Task: estimate the PBEsol result for GdCoC2 [#9] (remark: another spin order may be lower).
Answer: net magnetic moment per f.u. 7.01 μB

Q: What does r2SCANh give for RuBe8Ge7P16 [P-4]?
A: The net magnetic moment per f.u. is 0.00 μB.

Task: estimate the r2SCANh result for rutile titania [#136].
Answer: net magnetic moment per f.u. 0.00 μB

Task: estimate the AM05 result for Sb2TaReO8 [#82].
Answer: net magnetic moment per f.u. 0.00 μB